Calculated properties

Cs2 Hf1 O3 [Cmcm]
functional: r²SCAN
magnetic moment: 0.00 μB per formula unit

Al2 Mg3 Se6 [R3]
functional: r²SCAN+rVV10
magnetic moment: 0.00 μB per formula unit

Cu2 Hf1 Zr1 [P4mm]
functional: r²SCAN
magnetic moment: 0.00 μB per formula unit

Ga1 Na1 Te2 [I-42d]
functional: r²SCAN
magnetic moment: 0.00 μB per formula unit

C15 CaPd2 [Fd-3m]
functional: r²SCAN
magnetic moment: 0.00 μB per formula unit

Bi2 S5 Sr2 [Pnma]
functional: r²SCAN+rVV10
magnetic moment: 0.00 μB per formula unit

MnFeCo6 [Pmmm]
functional: r²SCAN
remark: another spin order may be lower
magnetic moment: 17.26 μB per formula unit

Ga2 Pt5 [Ibam]
functional: r²SCAN
magnetic moment: 0.00 μB per formula unit

Cl2 F2 In1 K1 [Cmcm]
functional: r²SCAN
magnetic moment: 0.00 μB per formula unit

Fe(OH)2 [P-3m1]
functional: r²SCAN+U+rVV10
magnetic moment: 0.00 μB per formula unit

C1 Ca2 N1 [P-1]
functional: r²SCAN
magnetic moment: 0.00 μB per formula unit

C1 Re2 W1 [P-6m2]
functional: r²SCAN
magnetic moment: 0.00 μB per formula unit